Calculated properties

According to r²SCAN+U, spinel zinc chromite (for T = 300 K) has a frequency at which the normalised accumulated lattice thermal conductivity for 100 nm crystallites reaches 50% of 123 1/cm and a frequency at which the normalised accumulated lattice thermal conductivity for 100 nm crystallites reaches 90% of 274 1/cm.
At the r²SCAN+SOC level, C14H16AlNS2 (P-1) shows a r2SCAN gap with SOC of 2.71 eV.
At the r2SCAN meta-GGA level, RbCr2RhO8 (C2/m) shows a shortest Cr–O bond length of 1.60 Å, a shortest Rh–O bond length of 1.95 Å and a shortest Rb–O bond length of 2.93 Å.
At the r2SCAN meta-GGA level, hafnium tin oxide (HfSnO4) (Cmmm) shows a F_vib(50 K) of 68 meV/atom, a F_vib(100 K) of 67 meV/atom, a F_vib(200 K) of 58 meV/atom, a F_vib(298 K) of 42 meV/atom, a F_vib(600 K) of -42 meV/atom and a F_vib(1000 K) of -209 meV/atom.
According to EAM (force field), AgCu5 (P4/mmm) (-0.75% uniaxial strain along [110]) has a lowest optical-branch frequency at the BZ center (negative for an imaginary mode) of 76.16 1/cm.
At the r²SCAN and HSE06 level, NaCu3F7 (C2/c) shows an ion-clamped dielectric constant of 2.33, a lattice contribution to the static dielectric constant of 3.87, a real part of the refractive index of 1.53, a birefringence magnitude of 0.078, a below-gap reflectance of 0.044 and an α_e of 9.58 Å³ per formula unit.
At the r2SCAN meta-GGA level, potassium iridium oxide (K4IrO4) (C2/m) (for T = 300 K) shows a frequency at which the normalised accumulated lattice thermal conductivity for 100 nm crystallites reaches 50% of 56 1/cm and a frequency at which the normalised accumulated lattice thermal conductivity for 100 nm crystallites reaches 90% of 181 1/cm.
According to r²SCAN+SOC, electrons in RbAlSiO4 (Pna21) has a S at carrier concentration 1e+18 cm⁻³ and T = 900 K of -538 μV/K, a S at carrier concentration 1e+19 cm⁻³ and T = 900 K of -342 μV/K and a S at carrier concentration 1e+20 cm⁻³ and T = 900 K of -159 μV/K.
At the HSE06 hybrid DFT level, Hf4AlB2Te (P-6m2) (remark: doubtful: it includes the strain energy of another functional's geometry) shows a ΔE_f of -0.63 eV/atom.
According to r2SCAN meta-GGA, TiSi2C3 (P3m1) (using the TaSi2C3 cell parameters) has a lowest optical-branch frequency at the BZ center (negative for an imaginary mode) of 143.2 1/cm.
According to r²SCAN+U, FeSn2V3(PO4)6 (P1) has a calculated direct-gap volume deformation potential a_V of 2.45 eV, a d ln M/d ln V of 0.06 and a K of 45.8 GPa.
At the r2SCAN meta-GGA level, Sc3As2S (Immm) shows a room-temperature resistivity of 17.0 micro-ohm cm.
At the r²SCAN+U level, barium iron indium oxide (Ba2FeInO5) (Imma) shows a spontaneous polarisation of 0.0 μC/cm².
At the r2SCAN meta-GGA level, C diffusing interstitially in hcp cobalt metal (remark: In r2SCAN this host's supercell distorts by itself, as its close-packed layers shift by about 0.02 Å into pairs, which gains about 0.3 eV) shows a 2D migration barrier in the (0 0 1) plane of 1.34 eV and a 3D migration energy E_m (upper bound) of 1.70 eV.
At the GGA-PBEsol level, Hf4RhIn (P4/mmm) shows a ΔE_f of -0.40 eV/atom.
At the r²SCAN+rVV10 with HSE06 band edges level, NdTe(100) on a cubic CdSe(110) substrate (remark: this method failed a lab check: a barrier's change between two metals on one substrate; 4f levels left out) shows an n-type Schottky barrier height of -0.41 eV and a p-type Schottky barrier height of 1.80 eV.
At the r2SCAN meta-GGA level, thorium rhodium silicide (ThRhSi3) (I4mm) shows an unscreened intraband plasma energy of 3.98 eV, an unscreened plasma energy (minimum over polarisation directions) of 2.82 eV, a ħω of the lowest plasmon of 16.97 eV, a solar absorptance α_s (opaque) of 45 %, a luminous transmittance T_lum for a 10 nm thin film of 19 % and a hyperbolic window width of 0.00 eV.
According to r2SCAN meta-GGA, manganese palladium platinum oxide (MnPd2PtO6) (Cmmm) ((001) plane strained biaxially by +1.5%, remaining dimensions unchanged) has a lowest optical-branch frequency at the BZ center (negative for an imaginary mode) of 105.3 1/cm.
According to r2SCAN meta-GGA, the (100) UBN surface (Cmcm) (7.1 Å thick film) has a work function φ of 3.30 eV.
According to rVV10, C2HgN2 (I-42d) (pressurized to 2 GPa) has a lowest optical-branch frequency at the BZ center (negative for an imaginary mode) of 39.09 1/cm.
According to r2SCAN meta-GGA, Rb3Sr3IrO8 (R-3m) has a magnitude of the Ir spin magnetic moment with spin-orbit coupling of 0.83 μ_B and a net spin magnetic moment including spin–orbit interaction of 1.86 μB per formula unit.
According to r2SCAN meta-GGA, intermetallic MgPd2Ga8 (C2/m) has a V/N of 18.2 A^3/atom.
At the r2SCAN meta-GGA level, intermetallic MgPt2In (P4/mmm) shows a bulk modulus B of 156 GPa.
According to r²SCAN with HSE06's shift, melt-quenched amorphous 86.9Al2O3·13.1TiO2 (remark: a learned potential made the glass) has a calculated Tauc band gap of 4.520 eV and a refractive index at 633 nm of 1.720.
According to GGA-PBEsol, W4Ir2PtAg (Pmm2) has a D(E) averaged from about 0.4 eV below to about 0.4 eV above E_F of 0.536 states/eV per atom.
At the r2SCAN meta-GGA level, lithium strontium osmium oxide (LiSr3OsO6) (R-3c) (for T = 300 K) shows a 50% thermal conductivity accumulation frequency of 58 1/cm and a 90% thermal conductivity accumulation frequency of 145 1/cm.
According to GGA-PBEsol, La3Au3Bi2SbH3 (R3) (remark: doubtful: the gap is so narrow that the bands may be inverted) has a harmonic mean of the directional hole effective masses of 0.124 m_e.
According to r²SCAN+rVV10, lanthanum silver antimonide (La2AgSb) (P4/mmm) has a ΔE_f of -0.79 eV/atom.
At the r2SCAN meta-GGA level, K2Se2O7 (C2/c) shows a V_zz at the K nucleus of -0.92 ×10²¹ V/m², a (V_xx − V_yy)/V_zz at the K site of 0.92, an abs(C_Q) for K of 1.34 MHz, a frequency of the uppermost K NQR line of 0.761 MHz, a V_zz at the Se nucleus of 15.4 ×10²¹ V/m² and a (V_xx − V_yy)/V_zz at the Se site of 0.10.
According to r2SCAN meta-GGA, intermetallic Mg5NiAu6 (Immm) has an average interband ε₂ between 800 and 2500 nm of 42.
At the r²SCAN+rVV10 level, an Ag(111)/Cu2HgSiSe4(010) junction shows a shortest interatomic distance across the interface of 2.58 Å and an interfacial dipole shift of 0.00371 eV.
According to r2SCAN meta-GGA, iron indium nitride (Fe7InN2) (Fm-3m) has a C11 of 316 GPa, a C12 of 133 GPa and a C44 of 66.8 GPa.